First-principles data

Within vdW-DF-cx, TlHS in Pnma is found to have a volume of the conventional unit cell (12 atoms) of 245.2 Å³.